Calculated properties

According to HSE06, tetragonal BiOSe2Te [#129] has a calculated E_g (with SOC) of 0.00 eV.
At the r2SCAN level, triclinic Ca11CdF12O12 [#1] shows an incompressibility of 96 GPa.
At the LDA level, monoclinic Ag2Al2SSe3 [#5] (+3.6% strain along [100], no Poisson relaxation) shows an elastic strain energy of 8.309 meV atom⁻¹ and a uniaxial stress σ (positive in tension) of 3.317 GPa.
At the r2SCAN+rVV10 level, orthorhombic Cl4CsHTl2 [#42] shows an electron effective mass m_n* (density of states) of 0.96 m_0, an effective density of states at the conduction band edge at 300 K of 2.4e+19 per cm³, an energy separation between the two lowest conduction bands of 0.83 eV, a m_h of 0.57 m_0, a valence-band density-of-states effective mass of 0.74 m_0 and an effective density of states at the valence band edge at 300 K of 1.6e+19 per cm³.
At the WC level, cubic Rh2ZnZr [#225] shows a density of states N(E) averaged over approximately E_F ± 0.2 eV of 0.238 states/eV per atom and a Fermi-surface average of v_F of 4.656 10⁵ m/s.
At the HSE06 level, rhombohedral In3S6Sc [#146] shows a calculated bandgap energy of 2.33 eV.
According to r2SCAN, trigonal AgF6Pu [#163] has an effective density of states at the valence band edge at 300 K of 5.1e+20 per cm³, a ΔE to next VB (same spin) of 0.00 eV and an energy offset to the valence-band maximum of the other spin channel of 0.12 eV.
According to r2SCAN, the (012) surface of BaTi4O9 [Pmmn] (ending in O over Ba (out of BaTi2O), TiO3, Ti, O, O, O, O, Ti2O (out of BaTi2O) and O) has an outward shift δz of outer O atoms with respect to mid-slab of -0.03 Å.
At the HSE06 level, the (110) surface of ZnSnBi2 [I-42d] (9.1 Å film) shows a surface EA of 4.15 eV.
According to PBEsol, MnFePd2Ni4 [P4/mmm] (+0.5% biaxial strain in the (001) plane) has a cell volume per atom of 12.0 Å³ per atom.
At the r2SCAN level, higher manganese silicide Mn4Si7 (+0.8% [001] uniaxial strain) shows an avg. transverse strain ε_T of -0.152 %.
At the r2SCAN level, hexagonal Ni5Zn [#189] shows a net spin moment of 0.44 Bohr magnetons per atom.
At the r2SCAN with HSE06 band edges level, Be on B's site in RbNa2BO3 [Pmmn] (remark: further charges may be stable) shows a zero-phonon transition energy for electron capture by the q = 0 defect of 2.63 eV, a Franck-Condon shift d_FC for capture of an electron by a center of charge 0 of 1.21 eV, a ⟨ħω⟩ (e⁻ capture, initial q = 0) of 71 meV, a Huang–Rhys factor S (lower bound, electron capture, q = 0) of 17.1, a classical activation energy for non-radiative electron capture by a centre of charge 0 of 0.42 eV and a luminescence peak if a centre of charge 0 captures an electron radiatively of 1.42 eV.
According to r2SCAN, trigonal Co2Ga3 [#164] has an average spin moment per Co atom including induced moments of 0.66 Bohr magnetons.
At the optB88-vdW level, tetragonal Mg2Y3 [#123] (P = 6 GPa) shows a cell volume per atom of 24.9 Å³ per atom.
According to r2SCAN, the (001) face of orthorhombic RhSmZn [#62] (terminated by Zn over Rh) has a work function φ of 3.92 eV.
According to HSE06, cubic BaLaMgO6Ta [#216] has a calculated direct gap E_g^dir of 5.10 eV, a calculated E_g (with SOC) of 5.06 eV and a calculated lowest direct bandgap including spin-orbit interaction of 5.06 eV.
At the r2SCAN+rVV10 level, trigonal CoTe5 [#164] shows a formation energy from the elements of 0.01 eV per atom.
According to r2SCAN, the (101) face of monoclinic O10V3W [#6] has an E_surf of 0.33 J/m².
According to r2SCAN+rVV10, C4H6O6Zn [P21/c] has a 44 component of the elastic stiffness tensor in Voigt notation of 29.6 GPa, a 55 component of the elastic stiffness tensor in Voigt notation of 16.0 GPa, a 66 component of the elastic stiffness tensor in Voigt notation of 11.8 GPa, a 15 component of the elastic stiffness tensor in Voigt notation of -3.4 GPa, a 25 component of the elastic stiffness tensor in Voigt notation of -3.5 GPa and a 35 component of the elastic stiffness tensor in Voigt notation of -34.1 GPa.
At the HSE06 level, CaZn2TeO6 [R3] shows an optical permittivity ε_opt of 3.60, an optical refractive index of 1.90, a birefringence of 0.038, a sub-gap reflectivity R of 0.096 and an electronic polarizability of 13.1 Å³ per formula unit.
At the r2SCAN level, monoclinic calcium magnesium tungstate (Ca2MgWO6) [#12] shows a main component V_zz of the EFG tensor at Ca of -2.62 ×10²¹ V/m², a η_Q(Ca) of 0.45, a modulus of the calcium nuclear quadrupole coupling e²Qq/h of 2.58 MHz, a max. NQR freq. (Ca) of 0.541 MHz, a main component V_zz of the EFG tensor at Mg of -0.44 ×10²¹ V/m² and a η_Q(Mg) of 0.98.
According to r2SCAN, monoclinic AsP3Si2Zn2 [#5] has an incompressibility of 89 GPa.
According to r2SCAN, nine-layer rhombohedral barium ruthenate has a shear modulus of 51.5 GPa, an elastic modulus of 134 GPa, a Poisson ratio (ν) of 0.30, a theoretical density of 6.88 g/cm3, a bulk modulus of 114 GPa and an A^U of 0.58.
According to r2SCAN, Sc4RhZn2Ga [R-3m] has a mean Bader charge on scandium atoms of 1.48 e, a mean Bader charge on rhodium atoms of -2.17 e, a mean Bader charge on zinc atoms of -1.09 e and a mean Bader charge on gallium atoms of -1.58 e.
At the r2SCAN level, tetragonal La2Ni3RuSn4 [#115] shows a La 5d projected DOS at the Fermi level (states/eV per La atom) of 0.66, a La 4f projected DOS at the Fermi level (states/eV per La atom) of 0.070, a Ni 3d projected DOS at the Fermi level (states/eV per Ni atom) of 0.45, a Ru 4d projected DOS at the Fermi level (states/eV per Ru atom) of 1.02, a Sn 5s projected DOS at the Fermi level (states/eV per Sn atom) of 0.025 and a Sn 5p projected DOS at the Fermi level (states/eV per Sn atom) of 0.30.
At the r2SCAN level, the (100) face of orthorhombic AlGaO3 [#33] (terminated by 3 O over 2 O, from the bulk band edges) shows a surface EA of 3.62 eV.
At the r2SCAN level, a film of Mg3Si on a-HfSiO4 (remark: a learned potential made the glass; this method failed a lab check: effective work function on HfO₂) shows an effective work function of 3.57 eV.
According to MACE-MPA-0 (machine-learned potential), orthorhombic Fe2Pt [#65] (remark: without LO-TO splitting) has a highest Γ-point phonon frequency of 216 cm⁻¹.
According to r2SCAN, hexagonal La3NiPd2Sn3 [#189] has a main component V_zz of the EFG tensor at Sn of 9.12 ×10²¹ V/m² and a η_Q(Sn) of 0.04.
At the r2SCAN level, BaCoOS [Cmcm] (at 300 K) shows a phonon thermal conductivity along the a axis of 3.5 W m⁻¹ K⁻¹, a lattice thermal conductivity κ_l in the b direction of 2.9 W m⁻¹ K⁻¹ and a c-axis lattice thermal conductivity of 4.3 W m⁻¹ K⁻¹.
At the r2SCAN level, tetragonal Cu2GaInS4 [#121] shows a Cu RMS displacement per axis at 0 K of 0.053 Å, an In RMS displacement per axis at 0 K of 0.041 Å, a Ga RMS displacement per axis at 0 K of 0.043 Å and a S RMS displacement per axis at 0 K of 0.050 Å.